{"formula": "Ag3 As1 Hg2 I4", "sg": "I-4m2, no. 119", "case": "temperature: 600", "xc": "self-consistent phonons (a learned potential corrected by r2SCAN, on DFT's structure as the potential relaxed it when warm)", "vibrational entropy at 600 K by SCPH in a potential corrected to r2SCAN [J/(mol K)]": 718, "degree of anharmonicity σ at 600 K from SCPH with a machine-learned potential corrected to r2SCAN, neglecting zero-point vibrations": 0.55}
{"formula": "Ag2 As1 Hg2 I3", "sg": "P-4m2, no. 115", "case": "temperature: 600", "xc": "self-consistent phonons (a learned potential corrected by r2SCAN, on DFT's structure as the potential relaxed it when warm)", "vibrational entropy at 600 K by SCPH in a potential corrected to r2SCAN [J/(mol K)]": 572.0, "degree of anharmonicity σ at 600 K from SCPH with a machine-learned potential corrected to r2SCAN, neglecting zero-point vibrations": 0.56}
{"formula": "Al1 Se1", "sg": "R3m, no. 160", "xc": "self-consistent phonons (a learned potential corrected by r2SCAN+rVV10, on DFT's structure as the potential relaxed it when warm)", "vibrational entropy at 600 K by SCPH in a potential corrected to r2SCAN [J/(mol K)]": 92.2, "SCPH lattice vibrational free energy at 600 K (r2SCAN-corrected machine-learned force field) [meV/atom]": -125.4, "anharmonicity score σ^A at 600 K from SCPH using an r2SCAN+rVV10-corrected MLIP": 0.266}